DFT results

TaNbO5 [Pmm2, no. 25] by PBE => volume of the unit cell (14 atoms) 179.0 Å³
La3Mn3Al2C2 [P-4m2, no. 115] by PBEsol => unit cell volume 191.4 Å³, number of formula units Z 1
PbCdCl4 [I41/amd, no. 141] by r²SCAN+rVV10 => cell volume (Z = 4) 608.2 Å³, volume per atom 25.34 Å³
Ca3Cd2O5 [C2/m] by r²SCAN+rVV10 => unit cell volume (Z = 4) 530.8 Å³, volume per atom 13.27 Å³
BaTaRhO6 [P312, no. 149] by r²SCAN => cell volume V 138.5 Å³, number of formula units Z 1
BaPbCl4 [P4/mmm, no. 123] by AM05 => cell volume V 183.0 Å³, number of atoms in the cell 6, volume per atom 30.49 Å³
Al4Co4Ni4CuAg3 [Immm] by HSE03 (remark: doubtful: it relaxed to a cell whose proportions differ from the given one's by over 8%) => volume of the unit cell 422.4 Å³, number of atoms in the cell 32
CsSrInI6 [P312, no. 149] by PET-MAD-S 1.6 (machine-learned potential) => cell volume (9 atoms) 478.1 Å³
Mg2Ir5AlSi2 [P4/mbm, no. 127] by r²SCAN => volume of the conventional unit cell (Z = 2) 294.0 Å³, volume per atom 14.70 Å³
Ta2VN3 [P-6, no. 174] by vdW-DF-cx => volume of the conventional unit cell 63.88 Å³, number of atoms in the cell 6, volume per atom 10.65 Å³
AgNa2YCl6 [R3, no. 146] by PET-OMAD-S (machine-learned potential) => volume of the conventional unit cell (hexagonal axes) 750.7 Å³, number of formula units Z 3
AlGa2Si3P3 [Cm] by BEEF-vdW => unit cell volume 748.1 Å³, number of formula units Z 4